According to GGA-PBEsol, Hg2 Mg2 Te5 Zn1 [I-4m2, No. 119] has a unit cell volume of 655.6 Å³ and a number of formula units Z of 2. At the r²SCAN level, Ir2AuZn3 [P4/mmm] shows a volume of the unit cell of 84.96 Å³ and a number of formula units Z of 1. At the GGA-PBE level, B1 Mg2 Ni6 [Fm-3m, No. 225] shows a unit cell volume of 416.9 Å³, a number of formula units Z of 4 and a volume per atom of 11.58 Å³. According to MACE-MPA-0 (machine-learned potential), B2 Co1 Cr3 [Fmm2, No. 42] has a unit cell volume (24 atoms) of 217.8 Å³. At the r2SCAN+rVV10 level, Cl2 Pt1 Sn1 Te2 [R-3m, No. 166] shows a unit cell volume (hexagonal axes, Z = 3) of 517.9 Å³ and a volume per atom of 28.77 Å³. At the rev-vdW-DF2 level, Sn5C4Ge [P3m1] shows a unit-cell volume (10 atoms) of 183.7 Å³. At the GGA-PBEsol level, Ge1 Ru3 [Pm-3m, No. 221] shows a volume of the unit cell of 54.45 Å³ and a number of formula units Z of 1. At the mBEEF level, Ca1 F6 Sn1 [C2/m, No. 12] shows a conventional cell volume (Z = 2) of 305.0 Å³ and a volume per atom of 19.06 Å³. At the optB86b-vdW level, Ga1 Zn2 Zr1 [P4/mmm, No. 123] shows a unit-cell volume of 65.75 Å³ and a number of atoms in the cell of 4. At the r²SCAN level, Ba5 Ir4 O18 Sn1 [P1, No. 1] shows a cell volume (28 atoms) of 444.6 Å³ and a volume per atom of 15.88 Å³. At the r²SCAN level, Ca3CCl [Pm-3m] shows a unit-cell volume of 130.2 Å³ and a number of formula units Z of 1. At the HSE level, Hf1 Mg1 Pd2 [P4/mmm, No. 123] shows a cell volume of 70.16 Å³ and a number of atoms in the cell of 4. According to r²SCAN, Ca2 O7 V2 [C2/m, No. 12] has a cell volume V (Z = 2) of 323.4 Å³ and a volume per atom of 14.70 Å³. At the r2SCAN+D3(BJ) level, Cl1 H1 O1 Sr1 [P6_3mc, No. 186] shows a volume of the unit cell (8 atoms) of 146.0 Å³ and a volume per atom of 18.25 Å³. According to r²SCAN, O2 Si1 [I-42d, No. 122] has a conventional cell volume (Z = 4) of 179.0 Å³ and a volume per atom of 14.92 Å³. According to r2SCAN+SOC, W2MoC3 [Cm] has a unit-cell volume of 124.6 Å³, a number of atoms in the cell of 12 and a volume per atom of 10.38 Å³.